Simulation summary

Y₂RhIr₃P₄ (P4̄m2) by DFT-r2SCAN → E_f -1.14 eV/atom
ordered Ba₀.₅Sr₀.₅Zn₅ (Pmmm) by DFT-r2SCAN → average Ba Bader charge 1.11 e, average Sr Bader charge 1.32 e, average Zn Bader charge -0.24 e
BeCu₂Br₂Cl₂ (Fmm2) by DFT (LDA) → average high-frequency dielectric constant 4.130, polarization-averaged long-wavelength refractive index 2.032
AsOF3 (P1) by r2SCAN+rVV10 → mean vibrational wavenumber of the As sublattice 329 cm⁻¹, mean vibrational wavenumber of the O sublattice 510 cm⁻¹, mean vibrational wavenumber of the F sublattice 357 cm⁻¹